Computed values

In₃Hf₅ in P6₃/mcm was studied in r2SCAN, where its energy of formation equals -0.20 eV per atom.